Within r2SCAN, hexagonal TcRh2 (space group P6_3/mmc) is found to have a calculated electronic band gap of 0.0 eV.
Within GW (G₀W₀@PBEsol), antifluorite dilithium sulfide (space group Fm-3m) is found to have a calculated electronic band gap of 4.9 eV.
Within HSE06, rock-salt thallium monochloride (space group Fm-3m) is found to have a calculated electronic band gap of 3.0 eV. As measured, TlCl (cubic, Pm-3m) has a band gap of 3.2 eV.
Within r2SCAN+rVV10, cubic Pd2AgTe (space group Fm-3m) is found to have a calculated electronic band gap of 0.0 eV.
monoclinic Mn2RuBr7 (space group C2/m) was studied in r2SCAN+U+rVV10, where its calculated electronic band gap equals 0.6 eV.
Within r2SCAN, monoclinic ordered Na1.75Li0.25O (space group Pm) is found to have a calculated electronic band gap of 3.0 eV.
Within LDA, rhombohedral Ni3TeP3Cl3 (space group R3) (under uniaxial strain of -1.6% in the [0001] direction) is found to have a calculated electronic band gap of 0.0 eV.
Within r2SCAN, hexagonal Sm3Co2In4 (space group P-6) (remark: 4f levels left out) is found to have a calculated electronic band gap of 0.0 eV.
dolomite CaMgC2O6 (space group R-3) (-3% biaxial strain in the (0001) plane, other dimensions held) was studied in HSE06@PBE, where its calculated electronic band gap equals 7.3 eV.
tetragonal vanadium diantimonide (space group I4/mcm) (keeping the TiSb2 lattice) was studied in PBEsol, where its calculated electronic band gap equals 0.0 eV.
Within HSE06, monoclinic NaCuS2 (space group C2/m) is found to have a calculated electronic band gap of 0.0 eV.
Within SCAN, halite (common salt) (at 6 gigapascals) is found to have a calculated electronic band gap of 6.8 eV. In experiments on NaCl (Fm-3m) at ambient pressure, the band gap is 8.75 eV.